DFT results

With a learned potential, harmonic, on a structure that the potential relaxed and DFT didn't, we obtain for Sr(CF4)6(PF6)2 (R-3) a ratio of the lowest phonon gap's upper edge to its lower (1 if there is no gap) by a learned potential of 1.19, a zero-point energy by a learned potential of 90.9 meV per atom and a vibrational entropy at 298 K by a learned potential of 1134 J/(mol K).
With PBEsol+DMFT, we obtain for HfTi2N3 (#71) an electronic heat capacity coefficient γ of 6.936 mJ/(mol K²).
Calculations on Ti2Fe4AlGa (P4/mmm) (1 + 1 superlattice) with PBEsol+DMFT yield an electronic heat capacity coefficient γ of 30.960 mJ/(mol K²).
Calculations on UPb2TeO8 (#14) with DFT-r2SCAN yield a vibrational entropy (50 K) of 38 J/(mol K), a vibrational entropy (100 K) of 101 J/(mol K), a vibrational entropy (200 K) of 212 J/(mol K), a vibrational entropy (298 K) of 301 J/(mol K), a vibrational entropy (600 K) of 485 J/(mol K) and a vibrational entropy (1000 K) of 631 J/(mol K).
With r2SCAN, harmonic, we obtain for HfTi2N2 (Immm) a ratio of the lowest phonon gap's upper edge to its lower (1 if there is no gap) by r2SCAN of 1.42, a zero-point energy by r2SCAN of 67.3 meV per atom and a vibrational entropy at 298 K by r2SCAN of 93.5 J/(mol K).
Calculations on vanadium(II) sulfide (VS) (#62) (+1.6% [100] uniaxial strain) with PBEsol+DMFT yield an electronic heat capacity coefficient γ of 7.914 mJ/(mol K²).
Calculations on PtZrVS6 (#156) (same cell size and shape as HfZrPtS6) with PBEsol+DMFT yield an electronic heat capacity coefficient γ of 70.974 mJ/(mol K²).
With PBEsol+DMFT, we obtain for Zr2NbCN2 (#107) an electronic heat capacity coefficient γ of 4.890 mJ/(mol K²).
Calculations on Bi6In2Sr5 (#55) with r2SCAN+rVV10 yield an energy above hull of 0.0 meV/atom, a cohesive energy of 3.19 eV/atom, a states at Fermi level of 0.019 per eV per atom, an unenhanced Sommerfeld coefficient of 0.5 mJ/(mol K²), a density of 6.90 g/cm³ and a formation energy with spin-orbit coupling of -0.853 eV/atom.
Calculations on potassium palladium(II) chloride (K2PdCl4) (#123) with DFT-r2SCAN yield a lowest optical phonon at the zone centre (negative if imaginary) of 87.69 cm⁻¹, a mean linear thermal expansion coefficient at 300 K of 39.84 10⁻⁶/K, a thermal expansion coefficient across the c axis at 300 K of 31.68 10⁻⁶/K, a thermal expansion coefficient along the c axis at 300 K of 56.17 10⁻⁶/K, a mean Grüneisen parameter at 300 K of 1.360 and a heat capacity at constant pressure at 300 K of 173.39 J/(mol K).
With r2SCAN, quasi-harmonic to first order, at constant pressure, with the electrons' part, if any, we obtain for D011 nickel trialuminide (NiAl3) a heat capacity at constant pressure at 300 K by r2SCAN of 90.4 J/(mol K).
With PBEsol+DMFT, we obtain for Co16Ir4AlTi3 (#215) an electronic heat capacity coefficient γ of 385.7 mJ/(mol K²).
With DFT-r2SCAN, we obtain for Pt2Sc2Sr (#139) an energy above hull of 0.0 meV/atom, a cohesive energy of 5.31 eV/atom, a states at Fermi level of 0.56 per eV per atom, an unenhanced Sommerfeld coefficient of 6.55 mJ/(mol K²), a density of 8.09 g/cm³ and a formation energy with spin-orbit coupling of -1.059 eV/atom.
Calculations on the (101) face of Ni3Pt2 (#139) (film 5.3 angstroms in thickness) with PBEsol+DMFT yield an electronic heat capacity coefficient γ of 93.65 mJ/(mol K²).
Calculations on Sn10Ir4Pr5 (#127) with DFT-r2SCAN (remark: 4f levels left out) yield an energy above hull of 0.0 meV/atom, a states at Fermi level of 0.42 per eV per atom, an unenhanced Sommerfeld coefficient of 18.8 mJ/(mol K²), a density of 9.47 g/cm³ and a formation energy with spin-orbit coupling of -0.734 eV/atom.
Calculations on simple cubic Bi (Pm-3m) with r2SCAN+rVV10 yield an energy above hull of 53 meV/atom, a cohesive energy of 2.49 eV/atom, a states at Fermi level of 0.52 per eV per atom, an unenhanced Sommerfeld coefficient of 1.24 mJ/(mol K²), a density of 10.27 g/cm³ and a formation energy with spin-orbit coupling of 0.062 eV/atom. In the lab, Bi (R-3m) shows a cohesive energy of 49.7 kcal/mol (heat of atomization) and a Sommerfeld coefficient of 0.008 mJ/(mol K²). In the lab, Bi (native bismuth, R-3m) shows a density of 9.8 g/cm³.
With DFT-r2SCAN, we obtain for Cr3Pt (Pm-3n) a vibrational entropy (50 K) of 8.4 J/(mol K), a vibrational entropy (100 K) of 34.4 J/(mol K), a vibrational entropy (200 K) of 84.8 J/(mol K), a vibrational entropy (298 K) of 120.4 J/(mol K), a vibrational entropy (600 K) of 187.6 J/(mol K) and a vibrational entropy (1000 K) of 238.0 J/(mol K).
With DFT-r2SCAN, we obtain for In2CoSc (#63) an energy above hull of 87 meV/atom, a cohesive energy of 3.65 eV/atom, a states at Fermi level of 0.34 per eV per atom, an unenhanced Sommerfeld coefficient of 3.24 mJ/(mol K²) and a density of 7.26 g/cm³.
With PBEsol+DMFT, we obtain for the (110) surface of ZrIrCoZn (F-43m) (4.3 Å film) an electronic heat capacity coefficient γ of 10.400 mJ/(mol K²).
With DFT-PBEsol, we obtain for SnHgK2Te4 (#121) an entropy at 298.15 K of 398.56 J/(mol K).
With DFT-r2SCAN, we obtain for Sn2Ga3RhY3 (#189) an energy above hull of 44 meV/atom, a cohesive energy of 4.43 eV/atom, a states at Fermi level of 0.33 per eV per atom, an unenhanced Sommerfeld coefficient of 7.11 mJ/(mol K²), a density of 6.91 g/cm³ and a formation energy with spin-orbit coupling of -0.783 eV/atom.
With DFT-r2SCAN, we obtain for PtLaAs (#194) an energy above hull of 0.0 meV/atom, a cohesive energy of 5.63 eV/atom, a states at Fermi level of 0.21 per eV per atom, an unenhanced Sommerfeld coefficient of 1.47 mJ/(mol K²), a density of 10.04 g/cm³ and a formation energy with spin-orbit coupling of -1.453 eV/atom.
Calculations on FeMn5V6 (#71) with DFT-r2SCAN yield an energy above hull of 3 meV/atom, a cohesive energy of 4.27 eV/atom, a states at Fermi level of 0.61 per eV per atom, an unenhanced Sommerfeld coefficient of 17.4 mJ/(mol K²) and a density of 6.63 g/cm³.
With DFT-r2SCAN, we obtain for ErCd2 (P6/mmm) an energy above hull of 0.0 meV/atom, a states at Fermi level of 0.62 per eV per atom, an unenhanced Sommerfeld coefficient of 4.41 mJ/(mol K²) and a density of 9.21 g/cm³.